Computed values

At the HSE06 level, LuBiF$_{6}$ in P312, No. 149 shows a cell volume of 147.8 Å³, a number of atoms in the cell of 8 and a volume per atom of 18.48 Å³.

According to r2SCAN0, LiCaNdF$_{6}$ in P3, No. 143 has a cell volume (Z = 1) of 106.7 Å³.

At the r2SCAN+rVV10 level, MgGa$_{2}$Te$_{4}$ in Pc, No. 7 shows a cell volume of 446.6 Å³ and a number of formula units Z of 2.

According to r2SCAN, PtHf$_{8}$As$_{4}$Te$_{8}$ in R-3m, No. 166 has a cell volume (hexagonal axes) of 1552 Å³, a number of atoms in the cell of 63 and a volume per atom of 24.64 Å³.

According to MACE-MPA-0 (machine-learned potential), TlKIn2O2 in Cm has a cell volume of 285.9 Å³, a number of formula units Z of 2 and a volume per atom of 23.82 Å³.

According to r2SCAN, Al$_{2}$Se$_{3}$ in Cc, No. 9 has a cell volume (20 atoms) of 507.2 Å³.

At the r2SCAN+rVV10 level, Ag$_{2}$BaS$_{2}$ in P-3m1, No. 164 shows a cell volume of 118.2 Å³, a number of formula units Z of 1 and a volume per atom of 23.64 Å³.

According to MACE-MPA-0 (machine-learned potential), grumiplucite (HgBi$_{2}$S$_{4}$) in C2/m, No. 12 has a cell volume of 758.7 Å³ and a number of formula units Z of 4.

At the r2SCAN level, Pr$_{4}$Cu$_{2}$Te$_{3}$ in C2/m, No. 12 shows a cell volume of 518.9 Å³ and a number of formula units Z of 2.

At the GFN1-xTB (tight binding) level, NbPt$_{3}$S$_{3}$Se$_{5}$ in P3m1, No. 156 (remark: doubtful: this method may have relaxed the cell to another structure than the given one) shows a cell volume of 201.7 Å³ and a number of atoms in the cell of 12.

According to r2SCAN, WCu$_{2}$ in I4/mmm, No. 139 has a cell volume (Z = 2) of 77.82 Å³.

At the HSE06 level, rhombohedral NiPtH6 in R-3 shows a cell volume (hexagonal axes) of 182.3 Å³ and a number of atoms in the cell of 24.

At the PBE level, PbP in P-3m1, No. 164 shows a cell volume (Z = 2) of 121.1 Å³.

At the RPBE level, Hf$_{3}$ZrSi$_{4}$S$_{4}$ in I4mm, No. 107 shows a cell volume (24 atoms) of 411.8 Å³.

At the r2SCAN+rVV10 level, KAuUTe3 in Cmcm shows a cell volume (24 atoms) of 768.0 Å³ and a volume per atom of 32.00 Å³.

According to optB88-vdW, InBN$_{2}$ in R3m, No. 160 has a cell volume (hexagonal axes) of 131.2 Å³ and a number of formula units Z of 3.

According to MACE-MPA-0 (machine-learned potential), CaSiP2O8 in C2/m has a cell volume of 275.0 Å³ and a number of atoms in the cell of 24.

At the r2SCAN level, LaGaSe$_{2}$ in Pmn2$_{1}$, No. 31 shows a cell volume of 200.6 Å³ and a number of formula units Z of 2.

According to PET-OMat-S (machine-learned potential), CaAg$_{2}$Se$_{2}$ in P-3m1, No. 164 has a cell volume (5 atoms) of 118.0 Å³.

At the PBE level, 2H-CuInO2 in P63/mmc shows a cell volume of 114.2 Å³ and a number of atoms in the cell of 8.

According to WC, Ag$_{2}$CdGeCl$_{6}$ in R3, No. 146 has a cell volume (hexagonal axes, 30 atoms) of 695.7 Å³.

According to PBEsol, AuCuIn2Sn4 in P-3m1 has a cell volume (Z = 1) of 195.2 Å³.

At the EAM (force field) level, AuNi$_{3}$ in Pmmm, No. 47 shows a cell volume (Z = 1) of 49.85 Å³.

According to r2SCAN+rVV10, TiNb$_{2}$ in P-3m1, No. 164 has a cell volume (Z = 2) of 105.2 Å³.

According to PBEsol, BeZn$_{3}$SeS$_{3}$ in Pmm2, No. 25 has a cell volume of 148.6 Å³ and a number of atoms in the cell of 8.

At the r2SCAN level, double perovskite La$_{2}$NiPtO$_{6}$ shows a cell volume (20 atoms) of 248.7 Å³ and a volume per atom of 12.43 Å³.

According to PBEsol, MgGa$_{3}$ in Pm-3m, No. 221 has a cell volume of 70.46 Å³, a number of atoms in the cell of 4 and a volume per atom of 17.62 Å³.

At the MACE-MPA-0+D3(BJ) (machine-learned potential) level, Ge$_{3}$N$_{4}$ in P31c, No. 159 shows a cell volume (Z = 4) of 353.0 Å³ and a volume per atom of 12.61 Å³.

According to r2SCAN, InB$_{3}$NP$_{3}$ in Pm, No. 6 has a cell volume (Z = 1) of 107.5 Å³.

According to r2SCAN+rVV10, Li$_{4}$Cr$_{2}$TcO$_{7}$ in P-1, No. 2 has a cell volume of 120.5 Å³ and a number of atoms in the cell of 14.

According to rVV10, NbHfSTe3 in P3m1 has a cell volume (Z = 1) of 163.9 Å³.

At the r2SCAN level, V2MoB4 in Immm shows a cell volume (Z = 2) of 123.8 Å³.